First-principles data

| compound | symmetry | method | remark | result |
|---|---|---|---|---|
| monoclinic rubidium cerium uranium selenide Rb3Ce2USe6 | C2/m, no. 12 | r2SCAN+rVV10 | - | energy above hull 0.0 meV/atom; cohesive energy 4.67 eV/atom; density 5.28 g/cm³; formation energy with spin-orbit coupling -1.872 eV/atom |
| orthorhombic SrLaAgSe2S | Cmcm, no. 63 | r2SCAN+rVV10 | - | energy above hull 26 meV/atom; cohesive energy 4.81 eV/atom; density 5.58 g/cm³ |
| triclinic C17H15NO | P-1, no. 2 | r2SCAN+rVV10 | - | energy above hull 156 meV/atom; cohesive energy 5.19 eV/atom; density 1.36 g/cm³ |
| monoclinic rubidium plutonium fluoride Rb3PuF6 | P21/c, no. 14 | r2SCAN+U | - | energy above hull 32 meV/atom; density 4.66 g/cm³ |
| monoclinic rubidium samarium thulium telluride Rb3SmTm2Te6 | C2/m, no. 12 | r2SCAN+rVV10 | 4f levels left out | energy above hull 0.0 meV/atom; density 5.72 g/cm³; formation energy with spin-orbit coupling -1.621 eV/atom |
| orthorhombic CuMo3O10·H2O | Pnma, no. 62 | r2SCAN+U | - | energy above hull 36 meV/atom; density 4.20 g/cm³ |
| orthorhombic strontium aluminum selenide SrAl4Se7 | Pmn21, no. 31 | r2SCAN+rVV10 | - | energy above hull 49 meV/atom; cohesive energy 4.21 eV/atom; density 3.95 g/cm³ |
| C16H14FeN2O4S | P-1 | r2SCAN+rVV10 | - | energy above hull 234 meV/atom; cohesive energy 5.08 eV/atom; density 1.66 g/cm³ |